Calculated properties

When LuCo [Cmcm] is calculated with r2SCAN, the unit cell volume is 147.5 Å³, the number of formula units Z is 4 and the volume per atom is 18.44 Å³.
We ran r2SCAN+rVV10 on CoSi(OH)6 [#1] and found that its volume of the unit cell is 94.08 Å³ and its number of atoms in the cell is 14.